We ran r²SCAN+rVV10 on tetragonal Cu2ZnGeS4 (103)/tetragonal CuGaS2 (103), coincidence cell 2 and found that its W_sep is 1.68 J m-2, its d_min (film–substrate) is 2.25 angstrom and its dipole potential step across the interface is -0.711 eV.

When tetragonal Sr2Nb5O9 (001)/body-centered cubic W (110) is calculated with r²SCAN+rVV10, the W_sep is 2.03 J m-2, the d_min (film–substrate) is 2.33 angstrom and the Φ(Sr2Nb5O9) − Φ(W) is -2.11 eV.

We ran r²SCAN+rVV10 on Pb(111) on Ta2C(01−12) (anti-CdI2 structure) and found that its W_sep is 2.31 J m-2, its effective work of adhesion min(W_sep, 2γ_metal) is 0.93 J m-2, its Young's contact angle is 0 ° and its interfacial separation is 1.97 angstrom.

When P63/mmc WSe2(0001) on Pca21 Bi2MoO6(100) is calculated with r²SCAN+rVV10, the W_sep is 0.39 J m-2, the d_min (film–substrate) is 3.03 angstrom and the dipole potential step across the interface is -0.22 eV.

We ran r²SCAN+rVV10 on face-centered cubic Al (111)/columbite-type MgNb2O6 (100), coincidence cell 2 (remark: this method failed a lab check: work of separation) and found that its W_sep is 0.874 J m-2.

When I41md TaAs(101) on P21/m MoTe2(001) is calculated with r²SCAN+rVV10, the W_sep is 0.97 J m-2, the d_min (film–substrate) is 2.70 angstrom and the Φ(TaAs) − Φ(MoTe2) is -0.30 eV.

When hexagonal YCuO2 (11-20)/trigonal HfS2 (0001) is calculated with r²SCAN+rVV10, the W_sep is 0.54 J m-2, the d_min (film–substrate) is 2.55 angstrom and the dipole potential step across the interface is -0.86 eV.

When orthorhombic HfTe5 (010)/hexagonal SrAg5 (10-10) is calculated with r²SCAN+rVV10, the W_sep is 0.958 J m-2, the d_min (film–substrate) is 2.59 angstrom and the Φ(HfTe5) − Φ(SrAg5) is 1.34 eV.

We ran r²SCAN+rVV10 on R-3m PtCoO2(01-12) on Cmcm Fe3Al2Si4(001) and found that its W_sep is 3.33 J m-2, its d_min (film–substrate) is 1.83 angstrom and its Φ(PtCoO2) − Φ(Fe3Al2Si4) is 1.11 eV.

When tetragonal Ti5Si4 (100)/1T-PtTe2 (0001) is calculated with r²SCAN+rVV10, the W_sep is 1.74 J m-2, the d_min (film–substrate) is 2.54 angstrom and the Φ(Ti5Si4) − Φ(PtTe2) is -0.565 eV.

We ran r²SCAN+rVV10 on Fm-3m TaC(100) on R-3m RbDyS2(11-20) (remark: this method failed a lab check: work of separation) and found that its W_sep is 0.72 J m-2.

We ran r²SCAN+rVV10 on tetragonal ZnSiAs2 (110)/cubic Si (110) and found that its W_sep is 2.57 J m-2, its d_min (film–substrate) is 2.33 angstrom and its dipole potential step across the interface is -0.302 eV.